Computed values

- monoclinic CdAg2SiTeSe3 [Cm]: HSE06 hybrid DFT theoretical band gap 1.21 eV
- PuSnOSe2 [P4/nmm]: r2SCAN+rVV10 mean Bader basin volume (Pu) 18.4 Å³, mean Bader basin volume (Sn) 20.6 Å³, mean Bader basin volume (O) 11.2 Å³, mean Bader basin volume (Se) 29.8 Å³
- hexagonal TaTiCAs [P6_3mc]: r2SCAN meta-GGA band centre from the Fermi level (filled shells, As 4s) -11.68 eV, electrons per atom (filled shells, As 4p) 3.7, band centre from the Fermi level (filled shells, As 4p) -3.76 eV
- tetragonal InPt6Ta [P4/mmm]: r2SCAN meta-GGA field gradient's asymmetry (Ta) 0.00, field gradient Vzz (In) 3.04 ×10²¹ V/m², field gradient's asymmetry (In) 0.00
- rhombohedral CdHgO2 [R-3m], V_Cd: HSE06 hybrid DFT (remark: further charges may be stable) transition level above valence band (0/-2) 0.90 eV, transition level below conduction band (0/-2) 1.02 eV
- aluminum nitride, Sc_Al-Li_Al: HSE06 hybrid DFT (remark: another spin is within 0.1 eV) net spin moment (charge +1) 3 μB
- Rh3PtGa4 [I4/mmm]: r2SCAN meta-GGA field gradient Vzz (Ga) -1.17 ×10²¹ V/m², field gradient's asymmetry (Ga) 0.63, quadrupole coupling size (Ga) 4.84 MHz, highest NQR line (Ga) 2.58 MHz
- orthorhombic Ni5CeB2 [Immm]: r2SCAN meta-GGA nearest neighbours (Ni–B) 1.99 Å, nearest neighbours (Ce–B) 2.82 Å